First-principles data

crystal  symmetry  functional  calculated VBM-to-CBM gap of the insulating spin channel [eV]
NaZn3(CO3)4  R32, No. 155  r²SCAN  5.14
K3MnRe2O9  P-3m1, No. 164  r2SCAN+U  1.21